With HSE06, we obtain for TaW6Nb (P4/mmm) a unit cell volume of 129.7 Å³ and a number of atoms in the cell of 8. With r2SCAN+rVV10, we obtain for Ba1 P1 Rb1 (F-43m) a cell volume of 463.2 Å³, a number of atoms in the cell of 12 and a volume per atom of 38.60 Å³. Calculations on strontium disilicide (P-3m1) with PET-OMat-S (machine-learned potential) yield a volume of the conventional unit cell (3 atoms) of 70.76 Å³. With vdW-DF-cx, we obtain for zirconium nitride chloride (R-3m) a unit-cell volume (hexagonal axes, 18 atoms) of 308.1 Å³. Calculations on Be1 Hg2 Mg1 Te4 (I-4) with r²SCAN yield a cell volume V (Z = 2) of 500.4 Å³. With HSE06, we obtain for Cd1 In1 Li1 Te3 (P1) a volume of the unit cell of 203.0 Å³ and a number of formula units Z of 1. With PBEsol, we obtain for Cs2RbCrF6 (Fm-3m) a conventional cell volume (40 atoms) of 757.7 Å³. Calculations on NiAs-type aluminum phosphide with PBEsol yield a cell volume of 63.56 Å³ and a number of atoms in the cell of 4.